| crystal | symmetry | functional | result |
|---|---|---|---|
| tetragonal strontium iridium palladium germanide SrIrPdGe2 | I-4m2, #119 | r²SCAN | interband contribution to ε2 at 3 eV 11; interband contribution to ε2 at 5 eV 6.7 |
| HgOsO4 | C2/c | r²SCAN+rVV10 | interband contribution to ε2 at 3 eV 1.2; interband contribution to ε2 at 5 eV 2.7 |
| EuCu4As2 | R-3m | r²SCAN | interband contribution to ε2 at 0.5 eV 23; interband contribution to ε2 at 0.75 eV 20; interband contribution to ε2 at 1 eV 11; interband contribution to ε2 at 1.25 eV 8.3; interband contribution to ε2 at 1.5 eV 10; interband contribution to ε2 at 2 eV 17 |
| tetragonal intermetallic Mg2NbPt9 | P4/mmm, #123 | r²SCAN | interband contribution to ε2 at 0.5 eV 32; interband contribution to ε2 at 0.75 eV 37; interband contribution to ε2 at 1 eV 44; interband contribution to ε2 at 1.25 eV 35; interband contribution to ε2 at 1.5 eV 34; interband contribution to ε2 at 2 eV 46 |
| tetragonal strontium chromium carbide SrCrC | P4/nmm, #129 | r²SCAN+rVV10 | interband contribution to ε2 at 3 eV 5.7; interband contribution to ε2 at 5 eV 5.0 |
| Nd2Re3B6 | C2/c | r²SCAN | interband contribution to ε2 at 3 eV 16; interband contribution to ε2 at 5 eV 11 |
| tetragonal intermetallic YZnAl3 | I4mm, #107 | r²SCAN | interband contribution to ε2 at 3 eV 24; interband contribution to ε2 at 5 eV 6.1 |
| CaFe2Al2B | P4/mmm | r²SCAN | interband contribution to ε2 at 3 eV 10; interband contribution to ε2 at 5 eV 7.4 |